| Crystal | Space group | Method | Result |
|---|---|---|---|
| B2 PdCu | Pm-3m | CHGNet 0.3.0 (machine-learned potential) | cell volume V (2 atoms) 27.39 Å³ |
| LaCrAs2 | R-3m | r2SCAN | cell volume V (hexagonal axes) 266.8 Å³; number of atoms in the cell 12; volume per atom 22.23 Å³ |
| 2H delafossite cuprous aluminate | - | MACE-MPA-0 (machine-learned potential) | cell volume V 82.54 Å³; number of formula units Z 2; volume per atom 10.32 Å³ |
| Rb$_{3}$Zr$_{2}$I$_{7}$ | P-1 | r²SCAN+rVV10 | cell volume V 954.0 Å³; number of atoms in the cell 24; volume per atom 39.75 Å³ |
| Sr$_{3}$Zr$_{2}$SnO$_{9}$ | P4/mmm | r2SCAN | cell volume V 210.4 Å³; number of formula units Z 1 |
| Cd$_{3}$HgSTe$_{3}$ | R3m | Stillinger-Weber (force field) | cell volume V (hexagonal axes) 754.6 Å³; number of atoms in the cell 24 |
| NbMo2Al | Ama2 | PET-MAD-S 1.6 (machine-learned potential) | cell volume V (Z = 4) 254.7 Å³ |
| LiLaAs | P-6m2 | r²SCAN+rVV10 | cell volume V 66.90 Å³; number of formula units Z 1 |
| Na$_{2}$PtH$_{4}$ | I4/mmm | r2SCAN | cell volume V (14 atoms) 178.4 Å³ |
| scandia (Sc$_{2}$O$_{3}$) | C2/m | rigid-ion Morse (force field) | cell volume V (Z = 4) 243.7 Å³ |
| In$_{3}$PAs$_{2}$ | P3m1 | PBE+D3(BJ) | cell volume V (Z = 1) 166.8 Å³ |
| MgHgSe$_{2}$ | P-4m2 | PBEsol | cell volume V (4 atoms) 110.0 Å³; volume per atom 27.50 Å³ |
| LaPtGe$_{2}$ | Cmcm | r²SCAN+SOC | cell volume V (Z = 4) 338.3 Å³ |
| In$_{3}$AlAs$_{2}$Sb$_{2}$ | P3m1 | MACE-MPA-0+D3(BJ) (machine-learned potential) | cell volume V 239.4 Å³; number of formula units Z 1; volume per atom 29.92 Å³ |
| MgNiO$_{2}$ | R-3m | r²SCANh | cell volume V (hexagonal axes) 109.3 Å³; number of atoms in the cell 12 |
| LaNbO4 | P2/c | MACE-MPA-0+D3(BJ) (machine-learned potential) | cell volume V (12 atoms) 166.1 Å³ |